Calculated properties

Q: What does r2SCAN+rVV10 give for body-centered cubic lithium(100) on a tetragonal manganese aluminum (001) substrate, lattice match 2?
A: The work of separation is 2.07 J/m², the shortest distance across is 2.72 Å and the contact potential is -1.44 eV.

Task: estimate the r2SCAN+rVV10 result for PuICl6 (C2/m).
Answer: hole mass (along b) 1.1 m_e

Task: estimate the r2SCAN result for ScCo6Ge6 (Imm2).
Answer: states at the Fermi level 0.31 per eV per atom

Q: What does PBEsol give for Hf2GeSiO8 (Cmm2)?
A: The mean electron effective mass is 0.63 m_e.

Q: What does r2SCAN give for Ta4Nb3Mo (P4/mmm)?
A: The interband ε2 (3 eV) is 19 and the interband ε2 (5 eV) is 21.

Q: What does r2SCAN with HSE06 band edges give for Lu-site Mg in LuY3O6 (C2) (4c site (0.25, 0.28, 0.22))?
A: The emission width at 300 K (electron capture at charge 0) is 0.62 eV.

Q: What does PBEsol give for TiNiCuAl (F-43m) (ε_biax = -1% in the (001) plane)?
A: The lowest optical phonon at the zone centre (negative if imaginary) is 133.3 cm⁻¹.

Q: What does r2SCAN+U give for NpMoO4(OH)2 (P-1)?
A: The nearest neighbours (O–H) is 0.97 Å, the nearest neighbours (Mo–O) is 1.83 Å and the nearest neighbours (Np–O) is 1.93 Å.

Task: estimate the r2SCAN result for SrIr3Sn2 (P6/mmm).
Answer: bulk modulus 146 GPa

Q: What does r2SCAN+rVV10 with HSE06 band edges give for Zr on As's site in alpha-As2Te3 (C2/m) (site 4i at 0.29 0 0.86, in the growth that favours it most) (remark: further charges may be stable)?
A: The formation energy with Fermi level at valence band top (charge +1) is 0.38 eV, the formation energy with Fermi level at valence band top (charge -1) is 1.85 eV, the formation energy with Fermi level at valence band top (charge -2) is 2.73 eV and the formation energy with Fermi level at valence band top (charge -3) is 3.57 eV.

Task: estimate the r2SCAN result for Ti6VGa (Amm2).
Answer: mean Bader basin volume (Ti) 15.0 Å³, mean Bader basin volume (V) 20.9 Å³ and mean Bader basin volume (Ga) 23.7 Å³

Q: What does r2SCAN give for Sc6C2PS3 (C2/m)?
A: The permittivity at 633 nm (ε1) is 15 and the permittivity at 633 nm (ε2) is 6.1.

Task: estimate the r2SCAN+rVV10 result for KFeSeS (C2).
Answer: mean Bader charge (K) 0.83 e, mean Bader charge (Fe) 1.01 e, mean Bader charge (Se) -0.88 e and mean Bader charge (S) -0.97 e

Q: What does r2SCAN+rVV10 give for Cs2TlCu2Br7 (I4/mmm)?
A: The states at Fermi level with spin-orbit coupling is 0.22 per eV per atom.

Q: What does r2SCAN+rVV10 give for Bi2MnSnS6 (C2/m)?
A: The density is 5.60 g/cm³, the energy above competing phases is 12 meV/atom and the cohesive energy is 3.64 eV/atom.

Task: estimate the r2SCAN+U result for Ba3CrSb2O9 (P-3m1).
Answer: states at the Fermi level per eV per atom of its element (Ba 5d) 0.001, states at the Fermi level per eV per atom of its element (Cr 3d) 0.31, states at the Fermi level per eV per atom of its element (Sb 5s) 0.16, states at the Fermi level per eV per atom of its element (Sb 5p) 0.026 and states at the Fermi level per eV per atom of its element (O 2p) 0.035